DFT results

At the r2SCAN level, CaRh2In3 (Cmcm) shows an electric field gradient (EFG) Vzz at calcium nuclei of -4.08 ×10²¹ V/m², a quadrupole asymmetry parameter for calcium of 0.33, an absolute value of eQV_zz/h at the calcium nucleus of 4.02 MHz, a max. NQR freq. (Ca) of 0.853 MHz, an electric field gradient (EFG) Vzz at rhodium nuclei of -5.85 ×10²¹ V/m² and a quadrupole asymmetry parameter for rhodium of 0.28.
At the r2SCAN level, NaPtUS3 (Cmcm) shows an electric field gradient (EFG) Vzz at sodium nuclei of 0.58 ×10²¹ V/m², a quadrupole asymmetry parameter for sodium of 0.60, an absolute value of eQV_zz/h at the sodium nucleus of 1.46 MHz and a max. NQR freq. (Na) of 0.775 MHz.